DFT results

r2SCAN meta-GGA gives MnCr$_2$Se$_3$S in Cm (at 300 K) a frequency below which heat is carried (50%) of 63 cm-1 and a frequency below which heat is carried (90%) of 130 cm-1. SevenNet-l3i5 (machine-learned potential) predicts that CoNiAgIr in Pmm2 (+0.5% uniaxial strain along [010]) has a volume of 13.8 Å³ per atom.